First-principles data

Compound	Symmetry	Functional	Epitaxial strain on nickel (001) at the optimal symmetry-conserving lattice match [%]	Area of the smallest cell lattice-matched to nickel (001) to within 2% [Å²]	Epitaxial strain on Ni(001) (best simple symmetry-preserving lattice match) [%]	Misfit strain for the best simple lattice match to Ni(001) [%]
SrTc2O6	P42/mnm	r2SCAN meta-GGA	1.2	24	1.2	1.2